Calculations on ordered CdS0.6Se0.4 in Cm, No. 8 with PET-MAD-S 1.6 (machine-learned potential) yield a cell volume V (20 atoms) of 533.4 Å³.

Calculations on silver tantalate in R-3, No. 148 with DFT (r2SCAN) yield a cell volume V (hexagonal axes, 30 atoms) of 407.7 Å³ and a volume per atom of 13.59 Å³.

With SevenNet-0 (machine-learned potential), we obtain for AuAgCl5 in C2/m, No. 12 (remark: doubtful: it relaxed to a cell whose proportions differ from the given one's by over 8%) a cell volume V (Z = 2) of 442.2 Å³.

Calculations on In2MnTeO8 in Cmmm with DFT (r2SCAN) yield a cell volume V of 280.9 Å³, a number of formula units Z of 2 and a volume per atom of 11.70 Å³.

With DFT-PBEsol, we obtain for Rb2AgLaCl6 in Fm-3m, No. 225 a cell volume V of 1248 Å³, a number of formula units Z of 4 and a volume per atom of 31.21 Å³.

Calculations on LaRhGe in P21/c, No. 14 with DFT (r2SCAN) yield a cell volume V (Z = 4) of 262.6 Å³.

Calculations on L10 IrMn in P4/mmm with PET-OMat-S (machine-learned potential) yield a cell volume V of 26.55 Å³ and a number of formula units Z of 1.

With DFT-PBEsol, we obtain for CsCl-type HgMn in Pm-3m a cell volume V (2 atoms) of 33.87 Å³.

With rVV10, we obtain for SnGeSeS in Pm, No. 6 a cell volume V of 204.5 Å³ and a number of formula units Z of 2.

With DFT-PBE, we obtain for PbSnSe2 in P4/nmm, No. 129 a cell volume V (Z = 2) of 230.4 Å³ and a volume per atom of 28.80 Å³.

Calculations on GaAl2As3 in Imm2, No. 44 with DFT (LDA) yield a cell volume V of 268.4 Å³ and a number of atoms in the cell of 12.

Calculations on T′-La2PdO4 in I4/mmm, No. 139 with DFT (r2SCAN) yield a cell volume V (Z = 2) of 207.8 Å³ and a volume per atom of 14.84 Å³.

With HSE06+D3, we obtain for Ga2SnI6 in R3, No. 146 a cell volume V (hexagonal axes) of 1158 Å³ and a number of formula units Z of 3.

Calculations on Pd2PtB2 in C2, No. 5 with DFT (r2SCAN) yield a cell volume V (Z = 4) of 243.1 Å³.

Calculations on Ba3SiO3 in Cmcm with DFT (r2SCAN) yield a cell volume V (56 atoms) of 1228 Å³.

Calculations on β-sodium tetrahydridoborate in P42/nmc, No. 137 with LAK yield a cell volume V (12 atoms) of 106.0 Å³ and a volume per atom of 8.830 Å³.